spinel CuTi2S4 was studied in r2SCAN, where its unit-cell volume (Z = 8) equals 994.6 Å³ and its volume per atom equals 17.76 Å³.
Within r2SCAN, TlYO3 in P6_3cm is found to have a unit-cell volume of 447.0 Å³ and a number of atoms in the cell of 30.
Within r2SCAN, Mg3GaN3 in P2/m is found to have a unit-cell volume of 169.8 Å³, a number of atoms in the cell of 14 and a volume per atom of 12.13 Å³.
Zr6Ir7Ga16 in Fm-3m was studied in r2SCAN, where its unit-cell volume (Z = 4) equals 1878 Å³ and its volume per atom equals 16.19 Å³.
Within PET-MAD-S 1.6+D3(BJ) (machine-learned potential), Ba4AsSe2Br in P2/m is found to have a unit-cell volume (Z = 1) of 292.9 Å³.
Within r2SCAN, Mg7Zn2Al2 in C2/m is found to have a unit-cell volume of 429.8 Å³, a number of atoms in the cell of 22 and a volume per atom of 19.54 Å³.
Fe2Co in Fd-3m was studied in optB86b-vdW, where its unit-cell volume equals 269.6 Å³ and its number of formula units Z equals 8.
Within r2SCAN, KNaPb2O3 in P1 is found to have a unit-cell volume (14 atoms) of 281.7 Å³.